IrSiSr2 [R3m] / r2SCAN+rVV10 / Sr 4d PDOS at EF (states/eV/Sr atom): 0.63 / Ir 5d PDOS at EF (states/eV/Ir atom): 0.63 / Si 3p PDOS at EF (states/eV/Si atom): 0.74
B2Fe2Ni [P4/mbm] / r²SCAN / Fe 3d PDOS at EF (states/eV/Fe atom): 0.66 / Ni 3d PDOS at EF (states/eV/Ni atom): 0.42 / B 2p PDOS at EF (states/eV/B atom): 0.17
La4Mn3Sb8 [I-42m] / r2SCAN+rVV10 / La 5d PDOS at EF (states/eV/La atom): 0.45 / La 4f PDOS at EF (states/eV/La atom): 0.050 / Mn 3d PDOS at EF (states/eV/Mn atom): 0.33 / Sb 5s PDOS at EF (states/eV/Sb atom): 0.017 / Sb 5p PDOS at EF (states/eV/Sb atom): 0.11
Mn2Au8Zn [C2/m] / r²SCAN / Mn 3d PDOS at EF (states/eV/Mn atom): 0.29 / Au 5d PDOS at EF (states/eV/Au atom): 0.057 / Zn 3d PDOS at EF (states/eV/Zn atom): 0.004